ferroelectric orthorhombic HfO2, silicon–strontium complex (Si_{Hf}–Sr_{Hf})
functional: r2SCAN
remark: the host may rearrange around Si_Hf–Sr_Hf(0)
pair binding energy (Si_{Hf}[0] + Sr_{Hf}[0] ⇌ (Si_{Hf}–Sr_{Hf})[0], positive means attraction): 1.74 eV

alpha-quartz SiO2 (P3221), As on Si's site next to C on O's site
functional: HSE06
remark: As_Si–C_O(+4) may not be converged; As_Si–C_O can rearrange into a lower defect; the host may rearrange around As_Si–C_O(+4)
pair binding energy (p-type limit, E_F = E_v, positive means attraction): 0.05 eV